At the r2SCAN+rVV10 level, a (11-1)-oriented BiAuW2O8 surface [C2/m] shows a semilocal ionisation potential IP = E_vac − EV of 7.52 eV and a surface semi-local DFT electron affinity (EA) of 5.01 eV.
According to r2SCAN+rVV10, the (101) surface of Cs2SbF5 [Cmcm] has a semilocal ionisation potential IP = E_vac − EV of 5.71 eV and a surface semi-local DFT electron affinity (EA) of 0.28 eV.
According to r2SCAN+rVV10, a (001)-oriented CdZn7P16 surface [C2] has a semilocal ionisation potential IP = E_vac − EV of 4.62 eV and a surface semi-local DFT electron affinity (EA) of 3.11 eV.
According to r2SCAN+rVV10, a (102)-oriented Mg4CdTe5 surface [P2_1] (atoms: as cut, against: water) has a semilocal ionisation potential IP = E_vac − EV of 5.24 eV, a surface semi-local DFT electron affinity (EA) of 2.53 eV, a height of the semi-local DFT conduction band edge above the water reduction level at pH 7 of 1.50 eV, a VBM depth below the O₂/H₂O level at pH 7 (semi-local functional) of -0.01 eV and a lower of the HER and OER driving forces at pH 7 without a hybrid functional of -0.01 eV.
At the r2SCAN+rVV10 level, the (0001) surface of InGaSeS2 [P-3m1] (remark: about 1.8 eV more on a face of like energy) shows a semilocal ionisation potential IP = E_vac − EV of 5.52 eV and a surface semi-local DFT electron affinity (EA) of 4.08 eV.
According to r2SCAN+rVV10, a (11-1)-oriented Cu2Ga2TeSe3 surface [C2] (atoms: as cut, against: water) has a semilocal ionisation potential IP = E_vac − EV of 4.97 eV, a surface semi-local DFT electron affinity (EA) of 4.36 eV, a height of the semi-local DFT conduction band edge above the water reduction level at pH 7 of -0.34 eV, a VBM depth below the O₂/H₂O level at pH 7 (semi-local functional) of -0.29 eV and a lower of the HER and OER driving forces at pH 7 without a hybrid functional of -0.34 eV.